Calculations on CsLaTe2I (P-3m1) with r²SCAN+rVV10 yield a unit cell volume of 459.7 Å³ and a number of formula units Z of 2.

Calculations on Ni2Mo (P6/mmm) with GGA-PBEsol yield a conventional cell volume (Z = 1) of 35.56 Å³ and a volume per atom of 11.85 Å³.